Computed values

Within r2SCAN meta-GGA, La4CoSn2 (P2_1/m) is found to have a ρλ along the worst axis of 60.4 ×10⁻¹⁶ Ω m².